Calculated properties

Task: estimate the r2SCAN+rVV10 result for C12H14ClN3 (P-1).
Answer: splitting of the top two valence bands 0.07 eV

Task: estimate the r2SCAN+rVV10 result for triclinic C12H20OS4 (P-1).
Answer: splitting of the top two valence bands 0.00 eV

Task: estimate the r²SCAN result for orthorhombic NaIO3 (sodium iodate) (Pnma).
Answer: splitting of the top two valence bands 0.00 eV

Q: What does r2SCAN+rVV10 give for monoclinic KTlHgS2 (P2/c)?
A: The splitting of the top two valence bands is 0.25 eV.